Calculated properties

When rhombohedral Al$_{3}$Au$_{6}$La$_{2}$ (R$\bar{3}$c) is calculated with r2SCAN, the width of hyperbolic range is 0.00 eV and the mean interband ε2 from 800 to 2500 nm is 50.

We ran r2SCAN+rVV10 on tetragonal As$_{4}$BrLa$_{5}$ (I4/m) and found that its width of hyperbolic range is 0.00 eV and its mean interband ε2 from 800 to 2500 nm is 1.2.

We ran r2SCAN on Sr2MgAg3Ge4 (P-4m2) and found that its width of hyperbolic range is 0.00 eV and its mean interband ε2 from 800 to 2500 nm is 31.

We ran r2SCAN on ZrCuAg (P-6m2) and found that its width of hyperbolic range is 0.00 eV and its mean interband ε2 from 800 to 2500 nm is 32.

We ran r2SCAN on tetragonal AuGe$_{2}$Hf (P4/nmm) and found that its width of hyperbolic range is 0.00 eV and its mean interband ε2 from 800 to 2500 nm is 46.

When Ba2Pt3AuBi4 (P-4m2) is calculated with r2SCAN+rVV10, the width of hyperbolic range is 0.00 eV and the mean interband ε2 from 800 to 2500 nm is 30.

When tetragonal BiMg$_{5}$Sn$_{4}$ (P4/mmm) is calculated with r2SCAN, the width of hyperbolic range is 0.00 eV and the mean interband ε2 from 800 to 2500 nm is 16.

We ran r2SCAN on orthorhombic AuGa$_{4}$Sr (Cmcm) and found that its width of hyperbolic range is 0.00 eV and its mean interband ε2 from 800 to 2500 nm is 61.

When SrMgPt2Ge2 (P-3m1) is calculated with r2SCAN, the width of hyperbolic range is 0.82 eV and the mean interband ε2 from 800 to 2500 nm is 18.

When tetragonal HfMgZn$_{2}$ (P4/mmm) is calculated with r2SCAN, the width of hyperbolic range is 0.00 eV and the mean interband ε2 from 800 to 2500 nm is 35.

We ran r2SCAN on tetragonal AgLaPdSn$_{2}$ (P4/nmm) and found that its width of hyperbolic range is 0.00 eV and its mean interband ε2 from 800 to 2500 nm is 23.

We ran r2SCAN on rhombohedral GaMn$_{2}$Pd$_{4}$Sn (R$\bar{3}$m) and found that its width of hyperbolic range is 0.00 eV and its mean interband ε2 from 800 to 2500 nm is 24.

When monoclinic Au$_{2}$Ho$_{7}$Te$_{2}$ (C2/m) is calculated with r2SCAN, the width of hyperbolic range is 0.00 eV and the mean interband ε2 from 800 to 2500 nm is 26.

We ran r2SCAN on tetragonal AuMoPd (I4mm) and found that its width of hyperbolic range is 0.00 eV and its mean interband ε2 from 800 to 2500 nm is 56.

When Ga5Al3 (C2/m) is calculated with r2SCAN, the width of hyperbolic range is 0.00 eV and the mean interband ε2 from 800 to 2500 nm is 84.

We ran r2SCAN on orthorhombic Ag$_{2}$In$_{3}$La$_{2}$ (Cmcm) and found that its width of hyperbolic range is 0.00 eV and its mean interband ε2 from 800 to 2500 nm is 29.